Calculated properties

time-dependent r2SCAN run on Cs4IrO4 (C2/m) finished: main EELS peak energy (TDDFT) = 24.8 eV